Computed values

With r²SCAN+rVV10, we obtain for a-SiO$_x$N$_y$ (N/(N+O) = 0.5) (remark: a learned potential made the glass) a lattice vibrational entropy at 300 K of 1.37 k_B per atom and a zero-point energy per atom of 109 meV/atom.
With r²SCAN+rVV10, we obtain for a-Si$_{0.52}$B$_{0.3}$Ca$_{0.1}$La$_{0.08}$O$_{1.71}$ (remark: a learned potential made the glass) a lattice vibrational entropy at 300 K of 1.85 k_B per atom and a zero-point energy per atom of 104 meV/atom.
With r²SCAN+rVV10, we obtain for a-In$_{0.82}$Mg$_{0.18}$O$_{1.41}$ (remark: a learned potential made the glass) a lattice vibrational entropy at 300 K of 2.61 k_B per atom and a zero-point energy per atom of 61.2 meV/atom.
Calculations on a-Si$_{0.65}$La$_{0.3}$Al$_{0.05}$O$_x$N$_y$ (N/(N+O) = 0.19) with r²SCAN+rVV10 (remark: a learned potential made the glass) yield a lattice vibrational entropy at 300 K of 2.02 k_B per atom and a zero-point energy per atom of 90.1 meV/atom.
With r²SCAN+rVV10, we obtain for a-Ga$_{0.52}$Si$_{0.28}$W$_{0.2}$O$_{1.94}$ (remark: a learned potential made the glass; the cells have voids) a lattice vibrational entropy at 300 K of 2.27 k_B per atom and a zero-point energy per atom of 81.9 meV/atom.
With r²SCAN+rVV10, we obtain for a-Sb$_5$Se$_{87}$Te$_8$ (remark: a learned potential made the glass) a lattice vibrational entropy at 300 K of 5.48 k_B per atom and a zero-point energy per atom of 22.9 meV/atom.
With r²SCAN+rVV10, we obtain for a-Sn$_{0.55}$Ga$_{0.25}$Si$_{0.2}$O$_{1.875}$ (remark: a learned potential made the glass) a lattice vibrational entropy at 300 K of 2.18 k_B per atom and a zero-point energy per atom of 76.9 meV/atom.
Calculations on amorphous Ta₂O₅-doped HfO₂ (11.1 mol% Ta₂O₅) with r²SCAN+rVV10 (remark: a learned potential made the glass) yield a lattice vibrational entropy at 300 K of 2.45 k_B per atom and a zero-point energy per atom of 68.4 meV/atom.
Calculations on a-Si$_{0.42}$Al$_{0.23}$Ba$_{0.23}$Sr$_{0.12}$O$_x$N$_y$ (N/(N+O) = 0.44) with r²SCAN+rVV10 (remark: a learned potential made the glass) yield a lattice vibrational entropy at 300 K of 2.18 k_B per atom and a zero-point energy per atom of 84.8 meV/atom.
With r²SCAN+rVV10, we obtain for a-Ge$_{23}$S$_{24}$Se$_{24}$Si$_{29}$ (remark: a learned potential made the glass) a lattice vibrational entropy at 300 K of 3.68 k_B per atom and a zero-point energy per atom of 43.2 meV/atom.
Calculations on a-As$_{26}$Se$_{46}$Te$_{28}$ with r²SCAN+rVV10 (remark: a learned potential made the glass) yield a lattice vibrational entropy at 300 K of 5.42 k_B per atom and a zero-point energy per atom of 22.8 meV/atom.
With r²SCAN+rVV10, we obtain for a-Zr$_{0.54}$Hf$_{0.38}$Ba$_{0.08}$O$_x$N$_y$ (N/(N+O) = 0.25) (remark: a learned potential made the glass) a lattice vibrational entropy at 300 K of 2.47 k_B per atom and a zero-point energy per atom of 66.2 meV/atom.
With r2SCAN, we obtain for B$_{16}$Co$_{69}$Fe$_{15}$ amorphous alloy (remark: a learned potential made the glass) a lattice vibrational entropy at 300 K of 3.14 k_B per atom and a zero-point energy per atom of 46.2 meV/atom.
With r2SCAN, we obtain for B$_{22}$Fe$_{64}$Si$_{14}$ amorphous alloy (remark: a learned potential made the glass) a lattice vibrational entropy at 300 K of 2.80 k_B per atom and a zero-point energy per atom of 53.6 meV/atom.
With r²SCAN+rVV10, we obtain for amorphous Hf67Al33 oxide (remark: a learned potential made the glass) a lattice vibrational entropy at 300 K of 2.19 k_B per atom and a zero-point energy per atom of 74.5 meV/atom.
With r²SCAN+rVV10, we obtain for a-Mg$_{0.5}$Zr$_{0.5}$O$_{1.5}$ (remark: a learned potential made the glass) a lattice vibrational entropy at 300 K of 2.12 k_B per atom and a zero-point energy per atom of 69.9 meV/atom.